Crystal & Symmetry & Case & Functional & Result \\
\hline
orthorhombic zinc silicon nitride & - & using the r²SCAN-relaxed structure & B3LYP & calculated electronic band gap 5.33 eV \\
Nb4VSn2 & R-3m & - & DFT-r2SCAN & imaginary dielectric function ε2 (interband only) at 0.5 eV 56; imaginary dielectric function ε2 (interband only) at 0.75 eV 41; imaginary dielectric function ε2 (interband only) at 1 eV 36; imaginary dielectric function ε2 (interband only) at 1.25 eV 32; imaginary dielectric function ε2 (interband only) at 1.5 eV 30; imaginary dielectric function ε2 (interband only) at 2 eV 27 \\